With HSE06+SOC, we obtain for Ta2NiS5 (Cmcm) a undoped conductivity over relaxation time (a, 300 K) of 0.0018 ×10¹⁸ per Ω m s, a undoped conductivity over relaxation time (a, 600 K) of 0.41 ×10¹⁸ per Ω m s, a undoped conductivity over relaxation time (a, 900 K) of 2.8 ×10¹⁸ per Ω m s and a undoped conductivity over relaxation time (b, 300 K) of 3.8e-05 ×10¹⁸ per Ω m s. Calculations on AuBaSe₂TeY (Cmcm, no. 63) with r2SCAN+SOC (remark: The undoped crystal's own electrons and holes change the coefficient by 10 μV/K or more up to 10¹⁸ per cm³ at 900 K, and the second set's often at heavier doping and lower temperature too. Those values hang on the gap, and on giving electrons and holes the same relaxation time. r2SCAN usually makes a gap too narrow. HSE06 gives these bands a gap of 1.43 eV) yield a undoped conductivity over relaxation time (a, 600 K) of 0.00033 ×10¹⁸ per Ω m s, a undoped conductivity over relaxation time (a, 900 K) of 0.020 ×10¹⁸ per Ω m s, a undoped conductivity over relaxation time (b, 600 K) of 3e-05 ×10¹⁸ per Ω m s, a undoped conductivity over relaxation time (b, 900 K) of 0.0018 ×10¹⁸ per Ω m s, a undoped conductivity over relaxation time (c, 600 K) of 0.00014 ×10¹⁸ per Ω m s and a undoped conductivity over relaxation time (c, 900 K) of 0.0082 ×10¹⁸ per Ω m s. Calculations on Ge₂SeTe (R3m, no. 160) with r2SCAN+SOC (remark: The undoped crystal's own electrons and holes change the coefficient by 10 μV/K or more up to 10¹⁸ per cm³ at 300 K, up to 10¹⁹ at 600 K and up to 10²⁰ at 900 K, and the second set's often at heavier doping and lower temperature too. Those values, of which some even have their sign reversed, hang on the gap, and on giving electrons and holes the same relaxation time. r2SCAN usually makes a gap too narrow. HSE06 gives these bands a gap of 0.30 eV) yield a undoped conductivity over relaxation time (a, 300 K) of 0.19 ×10¹⁸ per Ω m s, a undoped conductivity over relaxation time (a, 600 K) of 2.1 ×10¹⁸ per Ω m s, a undoped conductivity over relaxation time (a, 900 K) of 5.8 ×10¹⁸ per Ω m s, a undoped conductivity over relaxation time (c, 300 K) of 0.15 ×10¹⁸ per Ω m s, a undoped conductivity over relaxation time (c, 600 K) of 1.6 ×10¹⁸ per Ω m s and a undoped conductivity over relaxation time (c, 900 K) of 4.3 ×10¹⁸ per Ω m s. Calculations on AsSSe (C2/m, no. 12) with HSE06+SOC yield a undoped conductivity over relaxation time (best conducting, 600 K) of 0.019 ×10¹⁸ per Ω m s, a undoped conductivity over relaxation time (best conducting, 900 K) of 0.37 ×10¹⁸ per Ω m s, a undoped conductivity over relaxation time (second, 600 K) of 0.0093 ×10¹⁸ per Ω m s, a undoped conductivity over relaxation time (second, 900 K) of 0.16 ×10¹⁸ per Ω m s, a undoped conductivity over relaxation time (third, 600 K) of 0.0087 ×10¹⁸ per Ω m s and a undoped conductivity over relaxation time (third, 900 K) of 0.15 ×10¹⁸ per Ω m s. With r2SCAN+SOC, we obtain for AuSrTe₃Y (P2₁/m, no. 11) (remark: The undoped crystal's own electrons and holes change the coefficient by 10 μV/K or more up to 10¹⁸ per cm³ at 600 K and up to 10¹⁹ at 900 K, and the second set's often at heavier doping and lower temperature too. Those values hang on the gap, and on giving electrons and holes the same relaxation time. r2SCAN usually makes a gap too narrow. HSE06 gives these bands a gap of 0.79 eV) a undoped conductivity over relaxation time (third, 300 K) of 2.9e-05 ×10¹⁸ per Ω m s, a undoped conductivity over relaxation time (third, 600 K) of 0.0085 ×10¹⁸ per Ω m s and a undoped conductivity over relaxation time (third, 900 K) of 0.068 ×10¹⁸ per Ω m s. Calculations on Cl₄Cs₂I₂Pd (I4/mmm, no. 139) with HSE06+SOC yield a undoped conductivity over relaxation time (a, 900 K) of 0.00066 ×10¹⁸ per Ω m s and a undoped conductivity over relaxation time (c, 900 K) of 0.017 ×10¹⁸ per Ω m s. Calculations on monoclinic Cu2SiS3 (Cc) with r2SCAN+SOC yield a undoped conductivity over relaxation time (best conducting, 900 K) of 0.00064 ×10¹⁸ per Ω m s, a undoped conductivity over relaxation time (second, 900 K) of 0.00033 ×10¹⁸ per Ω m s and a undoped conductivity over relaxation time (third, 900 K) of 0.00024 ×10¹⁸ per Ω m s. Calculations on AlBi₂LiRb₂ (Ibam, no. 72) with HSE06+SOC yield a undoped conductivity over relaxation time (c, 300 K) of 3.4e-05 ×10¹⁸ per Ω m s, a undoped conductivity over relaxation time (c, 600 K) of 0.018 ×10¹⁸ per Ω m s and a undoped conductivity over relaxation time (c, 900 K) of 0.20 ×10¹⁸ per Ω m s. Calculations on Ag3(SO4)F (P-43m) with r2SCAN+SOC (remark: The undoped crystal's own electrons and holes change the coefficient by 10 μV/K or more up to 10¹⁸ per cm³ at 900 K, and the second set's often at heavier doping and lower temperature too. Those values hang on the gap, and on giving electrons and holes the same relaxation time. r2SCAN usually makes a gap too narrow. HSE06 gives these bands a gap of 2.55 eV) yield a undoped conductivity over relaxation time (900 K) of 0.0076 ×10¹⁸ per Ω m s. Calculations on MoN₂ (P-6m2, no. 187) with HSE06+SOC yield a undoped conductivity over relaxation time (a, 600 K) of 5.7e-05 ×10¹⁸ per Ω m s, a undoped conductivity over relaxation time (a, 900 K) of 0.0049 ×10¹⁸ per Ω m s, a undoped conductivity over relaxation time (c, 600 K) of 4.1e-05 ×10¹⁸ per Ω m s and a undoped conductivity over relaxation time (c, 900 K) of 0.0035 ×10¹⁸ per Ω m s. With r2SCAN+SOC, we obtain for Ca₄S₅Sn (I4, no. 79) a undoped conductivity over relaxation time (a, 900 K) of 0.00027 ×10¹⁸ per Ω m s and a undoped conductivity over relaxation time (c, 900 K) of 0.0016 ×10¹⁸ per Ω m s. With r2SCAN+SOC, we obtain for O₁₂PdSr₄Ti₃ (P-1, no. 2) (remark: The undoped crystal's own electrons and holes change the coefficient by 10 μV/K or more up to 10¹⁹ per cm³ at 900 K, and the second set's often at heavier doping and lower temperature too. Those values hang on the gap, and on giving electrons and holes the same relaxation time. r2SCAN usually makes a gap too narrow) a undoped conductivity over relaxation time (600 K) of 0.00033 ×10¹⁸ per Ω m s and a undoped conductivity over relaxation time (900 K) of 0.021 ×10¹⁸ per Ω m s.